Simulation summary

* Sr3IrO6(1 0 -1) (space group P21/c), terminated by O over O, from the bulk band edges: HSE06 surface electron affinity 4.1 eV
* ordered In0.875Ga0.125P(1 1 0) (space group F-43m), terminated by In3GaP4 over P, from the bulk band edges: r²SCAN+rVV10 surface electron affinity 4.4 eV
* Bi2SSe2 (space group Pnma), (001) surface, 11.5 Å film: MS0 surface electron affinity 4.2 eV
* Ca3Al2As4(1 1 0) (space group C2/c), terminated by As over Al, from the bulk band edges: HSE06 surface electron affinity 2.4 eV
* Ga3PAs2 (space group Cc), (010) surface, 17.8 Å film: HSE06 surface electron affinity 3.9 eV
* InGeS3 (space group P-31m), atomically thin sheet, 4 layers: HISS surface electron affinity 4.5 eV
* SrGeOSe2(0 1 1) (space group P212121), terminated by Sr over Se, from the bulk band edges: HSE06 surface electron affinity 1.4 eV
* K2NaFeO3 (space group Cmme), (111) surface, ending in K over O, from the bulk band edges: HSE06 surface electron affinity -0.3 eV
* Mo2S3Te, V substituting for Mo (next to 4 S and 2 Te) in a sheet, 1 in 12: HISS (remark: doubtful) electron affinity 5.7 eV
* CsSbClF3(1 1 2) (space group I-42m), terminated by Cs over 2 Cl, from the bulk band edges: r2SCAN surface electron affinity 1.5 eV
* KScSe2, (11-20) film, about 14 Å thick (on the ordered crystal's own axes), with Cs for the outermost K: PBEsol electron affinity 2.2 eV
* rocksalt SrS(1 0 0), terminated by SrS over SrS, from the bulk band edges: HSE06 surface electron affinity 1.7 eV
* GaB2P3(1 0 0) (space group Imm2), 5.1 Å film: HSE06 surface electron affinity 5.5 eV
* ZnBeSe2 (space group P-4m2), (112) surface, ending in Se over ZnBe, from the bulk band edges: r2SCAN surface electron affinity 2.9 eV
* Zn3TeS2(3 3 -1) (space group Cc), terminated by Zn over Zn2TeS2, from the bulk band edges: r2SCAN surface electron affinity 3.7 eV
* KTlO(0 0 1) (space group C2/m), terminated by K over O, from the bulk band edges: HSE06 surface electron affinity 1.0 eV
* Ba8ZrTi7O24 (space group I4mm), (100) surface, ending in Ba8O8 over ZrTi7O16, from the bulk band edges: r2SCAN surface electron affinity 0.8 eV
* alpha-Mg2C3(0 0 1), 3.7 Å film: LDA surface electron affinity 2.6 eV
* Ca2RhNbO6(0 1 0) (space group P21/c), terminated by half a layer of O over half a layer of O, Ca, O, RhNb, O, Ca, 2 O, 2 O and Ca, from the bulk band edges: HSE06 surface electron affinity 4.3 eV
* LiCaAs (space group P4/nmm), (001) surface, 13.7 Å film: HSE06 surface electron affinity 1.4 eV
* CoGa2Se4(0 0 1) (space group I-4), terminated by half a layer of Ga over 2 Se, from the bulk band edges: HSE06 surface electron affinity 3.7 eV
* TlAt(0 0 1) (space group Fm-3m), 14.0 Å film: PBEsol surface electron affinity 3.3 eV
* perovskite YTiO3(0 0 1), terminated by 2 O over O, from the bulk band edges: r2SCAN surface electron affinity 2.7 eV
* BeSnSb2(1 0 1) (space group I-42d), terminated by half a layer of Sb over Sn, from the bulk band edges: r²SCAN+rVV10 surface electron affinity 4.2 eV
* Ca2YGaTe5 (space group Cmc21), (100) surface, ending in Ca2YGaTe5 over Ca2YGaTe5, from the bulk band edges: HSE06 surface electron affinity 4.0 eV
* ordered Cd0.2Zn0.8O(1 0 0) (space group I-4), 7.3 Å film: r2SCAN surface electron affinity 4.9 eV
* NaPSe3(0 1 0) (space group C2/m), 7.7 Å film: TASK surface electron affinity 2.8 eV
* C8H14N2O9Sr(2 0 -1) (space group C2/c), terminated by O (out of H2O) over C, C, H2O, HO2, C, H, N, HO, C, SrC2H4O, C, HO, N, H, C, HO2, H2O, C, C, H2O and HO2, from the bulk band edges: r²SCAN+rVV10 surface electron affinity 1.8 eV
* ordered In0.6Al0.4Sb(11-20) (space group R3m), 6.8 Å film: WC surface electron affinity 4.4 eV
* CaZnO2(0 0 1) (space group Pnma), 16.0 Å film: TM surface electron affinity 4.4 eV
* chalcopyrite BeSiN2(1 0 1), terminated by half a layer of N over Be, N and Si, from the bulk band edges: HSE06 surface electron affinity 3.9 eV
* Cu4HfTe4(0 0 1) (space group I-42m), terminated by Cu over 2 Te, from the bulk band edges: HSE06 surface electron affinity 2.5 eV